First-principles data

MACE-MPA-0 (machine-learned potential) predicts that the Pt-Ni-Cu compound Pt2Ni3Cu [P4/mmm] has a bulk elastic modulus of 200 GPa.
PET-OMat-S (machine-learned potential) predicts that CdGaPSe [R3m] has a bulk elastic modulus of 56 GPa.